Crystal & Symmetry & Theory & Result \\
\hline
tetragonal ScZrP$_{2}$ & No. 123 & DFT-r2SCAN & ρ 4.43 g/cm3; cohesive energy per atom 5.75 eV/atom; density of states at the Fermi level 0.333 per eV per atom \\
BiPt2O4 & I41/a & DFT-r2SCAN & ρ 12.34 g/cm3; E$_{hull}$ (compound itself excluded from the hull) -13 meV/atom; cohesive energy per atom 4.44 eV/atom; density of states at the Fermi level 0.31 per eV per atom \\